Calculated properties

| formula | space group | case | method | result | experimental value |
|---|---|---|---|---|---|
| AlB2-type MgB2 | P6/mmm | +0.8% uniaxial strain along [0001] | PBEsol | lattice parameter along the a axis 3.064 angstrom; c 3.520 angstrom; D_calc 2.666 g/cm^3; mean nearest-neighbor separation 2.011 angstrom; shortest Mg–neighbor distance in the first coordination shell 2.495 angstrom; maximum distance from Mg to its first-shell neighbors 2.495 angstrom | unstrained MgB2 (P6/mmm): density 2.57 g/cm³; unstrained MgB2 (hexagonal, P6/mmm): a = 3.086, c = 3.521 Å |
| δ-Ga3Ni5 | - | - | PBEsol+DMFT at 600 K with a fixed double counting | magnetic-ion share of the DMFT DOS at the gap edge where that share is smaller (0 if gapless or if a wide band sets the gap) 0.0 % | - |
| BaO5Os | R32 | - | r²SCAN+rVV10 | D_calc 6.66 g/cm^3; crystal binding energy relative to isolated atoms 5.35 eV per atom | - |
| O4SrY2 | Fd-3m | - | r2SCAN | r2SCAN electronic dielectric constant 3.49 | - |
| CuLi2Sb | F-43m | - | LDA | compression modulus 67 GPa | - |
| PbBi | P4/mmm | - | r2SCAN | ΔE_f 0.07 eV per atom | - |
| Sc2Te9 | C2/m | spin-unpolarized | r²SCAN+rVV10 | D_calc 5.80 g/cm^3; crystal binding energy relative to isolated atoms 3.33 eV per atom; N(E_F) 0.163 per eV per atom | - |
| Cd2SeTe | P-4m2 | - | PBEsol+D3(BJ) | total energy with respect to the R3m structure -2.15 meV per atom | - |
| N2ScTa | R3m | - | r2SCAN | ΔE_f -1.76 eV per atom | - |
| AsNaO6Ru | C2 | - | r2SCAN | D_calc 4.43 g/cm^3; E_compound − E_competing phases 68 meV per atom; crystal binding energy relative to isolated atoms 4.27 eV per atom | - |
| WTa2 | P-3m1 | - | r2SCAN | electron-phonon resistivity at 300 K 13.6 micro-ohm cm | - |
| Th3In5 | Cmcm | - | PBE | ΔE_f -0.36 eV per atom | - |
| C2ClF3N2S2 | P-1 | - | r²SCAN+D4 | calculated bandgap 2.32 eV | - |
| rock-salt MgSe | Fm-3m | +5.4% shear strain between [110] and [001] | PBEsol | Hill shear modulus 44.24 GPa; E_VRH 108.2 GPa; energy difference ΔE with respect to the unstrained lattice 7.920 meV per atom; shearing stress (τ) 2.322 GPa; isotropic Poisson ratio (VRH) 0.223 | - |
| Ga2SnS5 | Imm2 | - | r2SCAN | magnetization M 0.00 μB per atom | - |
| B-doped GeSi (50% Si, [B] = 10^19.2 cm⁻³) grown at 900 °C | - | - | HSE (25% exact exchange in Si, 33% in Ge) defect energies in mass action | common logarithm of the number of holes per cubic centimeter 19.20; supersaturation expressed as a chemical potential difference 0.215 eV | - |
| AlO3Ti | P3m1 | - | PBE+D3(BJ) | maximum spin magnetic moment on a single atom 0.814 μ_B | - |
| FePRe | Pnma | - | r2SCAN | V/N 11.6 A^3/atom | - |
| MoNiP | Pnma | - | r2SCAN | compression modulus 252 GPa | - |
| ClKO4 | Pnma | compare: mixture | RPBE against the same mixture | RPBE energy relative to the mixture of competing phases 162 meV per atom | - |
| ErGa3 | Pm-3m | - | PBEsol, Reuss's bound at 300 K | PBEsol-calculated K_Reuss at 300 K 73 GPa | - |
| AlSb with 11% AlAs, doped with 10^18.5 cm⁻³ Mg, grown at 900 °C with anion share 0.7 | - | - | HSE (33% exact exchange) with PBEsol spin-orbit shift | thermal ionisation energy of the acceptor 0.0360 eV | - |
| F6FeRb | R-3 | - | r²SCAN+U | maximum local magnetic moment 2.51 μ_B; magnetic polarization J 0.00 T; E(lowest non-FM order) − E(FM) -1 meV per magnetic atom | - |
| alpha-INTi | - | - | rev-vdW-DF2 | magnetization M 0.00 μB per atom | - |